Simulation summary

Calculations on Sc4GaS3 in #139 with r2SCAN meta-GGA yield a volume-normalised absorption cross-section of a small spherical particle in water over 400–700 nm of 22 μm²/μm³ and a volume-normalised absorption cross-section of a small spherical particle in water over 700–1350 nm of 7.9 μm²/μm³.
Calculations on La11Pd4Ag9 in #65 with r2SCAN meta-GGA yield a N_5d(E_F) of La in states/(eV·La atom) of 1.14, a N_4f(E_F) of La in states/(eV·La atom) of 0.12, a N_4d(E_F) of Pd in states/(eV·Pd atom) of 0.10 and a N_4d(E_F) of Ag in states/(eV·Ag atom) of 0.058.
Calculations on Al substituting for Si next to F substituting for O in HfSiO4 in #141 with PBE0 (remark: Al_Si–F_O(-2) has rearranged away from the named sites; the host may rearrange around Al_Si–F_O(-2)) yield a trap level E_t − E_v (2−/0) of 6.80 eV.
With r2SCAN meta-GGA, we obtain for In2Ga2As3Sb in #38 (using the In2Ga2P3Sb cell parameters) a mean nearest-neighbor separation of 2.483 Å and an As-site bond length averaged over the 4 nearest neighbours of 2.508 Å.
Calculations on Rb3KCa2Pb2 in Pm with r2SCAN meta-GGA yield a volume per atom of 52.1 A^3/atom.
With r2SCAN meta-GGA, we obtain for Mn2Ga5 in #127 (calculated at 600 K) (remark: metallic, and in good metals electrons carry most of the heat; by PBEsol, their part is 21 W/(m K) at 300 K; the lattice part leaves out scattering by electrons, so may be too high) a lattice component of thermal conductivity (κ_l) of 2.5 W/m-K, a phonon thermal conductivity of the isotopically pure crystal of 2.5 W/m-K, a phonon thermal conductivity for a grain size of 100 nm of 2.3 W/m-K, a lattice thermal diffusivity (D_lat) of 0.91 mm²/s, an isochoric heat capacity per unit volume of 2.75 MJ/(m³ K) and a heat-capacity-weighted anharmonic linewidth-to-frequency ratio in percent of 3.8.
Calculations on K2AcScTe4 in #10 with HSE06 hybrid DFT yield a calculated bandgap of 1.91 eV.
Calculations on Ba3Re2O9 in #166 with r2SCAN meta-GGA yield an E_form of -2.51 eV per atom.
With r2SCAN+U, we obtain for NaEuHfNbO6 in #216 a site-averaged Eu spin moment (incl. induced contributions) of 6.99 μ_B.
Calculations on Sc2ZrGaC in #123 (using the Sc2TiGaC cell parameters) with HISS yield a calculated bandgap of 0.00 eV.
With r2SCAN meta-GGA, we obtain for Ce2CrIrP2O2 in #115 a main component V_zz of the EFG tensor at Cr of 2.06 ×10²¹ V/m², a Cr quadrupolar asymmetry parameter η_Q of 0.00, an abs(C_Q) for Cr of 7.46 MHz, a maximum chromium nuclear quadrupole resonance (NQR) frequency of 3.73 MHz and a main component V_zz of the EFG tensor at P of 3.94 ×10²¹ V/m².
With SevenNet-l3i5 (machine-learned potential), we obtain for TlSrF3 in #221 a volume per atom of 21.7 A^3/atom.
With r2SCAN+rVV10, we obtain for PtTe2 in #164 (spin-restricted) an E_form of -0.43 eV per atom. In experiments on PtTe2 (P-3m1), the formation enthalpy is -14 kcal/mol (298 K).
With r2SCAN meta-GGA, we obtain for Y3SbO7 in #2 an electron occupation of the 2p subshell per oxygen atom of 5.0 and an oxygen 2p band centre (filled states only, valence band top at zero) of -1.86 eV.
With DFT (PBEsol), we obtain for LiSb3O4Cl2 in Amm2 (remark: doubtful) a CBM effective mass of 0.56 m₀.
With r2SCAN meta-GGA, we obtain for Nd2AlO3N in #107 an electron effective mass m_n* (density of states) of 0.36 m₀, an electron effective density of states (Nc) at 300 K of 5.5e+18 per cm³, an E_CB2 − E_CB1 of 2.59 eV, a hole effective mass of 0.68 m₀, a DOS effective mass m*_DOS (holes) of 2.3 m₀ and a N_v at 300 K of 8.9e+19 per cm³.